{"formula": "Y₃PdZn₃Si₂ (101̄0) surface", "sg": "P6̄2m, No. 189", "case": "slab thickness = 17.6 Å", "xc": "PET-OMat-S (machine-learned potential)", "surface energy σ [J/m2]": 1.27}